{"compound": "θ-Al₂O₃", "system": "Al-vacancy-assisted migration of Al-site Ga, q = -3", "method": "HSE06", "remark": "r2SCAN's value in the smaller cell, where this and the later corrections are taken, differs from the larger cell's by 0.20 eV; this method missed its lab check", "migration energy barrier in the [0 1 0] direction [eV]": 2.67}
{"compound": "Ti₂Ta₂C₃", "space_group": "C2/m", "system": "C hopping between interstitial positions, path: the easiest", "method": "r2SCAN on a learned potential's paths", "E_mig [eV]": 3.84}
{"compound": "AlN", "system": "N vacancy migration, q = +3", "method": "r2SCAN", "remark": "not checked against measurements", "migration barrier for the shortest hop (3.07 Å) [eV]": 3.07}
{"compound": "Si2N2O", "space_group": "Cmc21", "system": "H migration by the interstitial mechanism, orthorhombic, charge +1", "method": "r2SCAN", "energy barrier for migration along [0 0 1] [eV]": 1.61, "Em in the (1 0 0) plane (upper bound) [eV]": 1.65, "migration barrier ΔEm in all three dimensions (upper limit) [eV]": 2.23}
{"compound": "bulk 2H-WSe₂", "system": "Co hopping between interstitial positions, q = 0, unpaired electrons: 1", "method": "RPA+ on HSE06's orbitals", "remark": "At the lowest form or the saddle a carrier is only weakly bound, and spreads over much of the supercell; this method missed its lab check", "diffusion barrier in the (0 0 1) plane [eV]": 1.04}
{"compound": "ZnO", "system": "Sb migration by the interstitial mechanism, wurtzite, charge +3", "method": "r2SCAN", "remark": "In r2SCAN a form with the displaced host atom further from the guest, or the host further rearranged, lies up to 0.3 eV below the lowest compact form; this method missed its lab check", "diffusion barrier in the (0 0 1) plane [eV]": 0.95}
{"compound": "rhombohedral LiTaO₃", "system": "N hopping between interstitial positions, q = +3", "method": "HSE06", "remark": "In earlier runs, with structures that HSE06 relaxed itself, its barrier was 0.95 eV, so r2SCAN's may not suit this or the later methods; this method missed its lab check", "diffusion barrier in the (0 0 1) plane [eV]": 0.82}
{"compound": "GaAs", "system": "Li hopping between interstitial positions, q = +1", "method": "r2SCAN", "migration barrier for 3D diffusion [eV]": 0.52}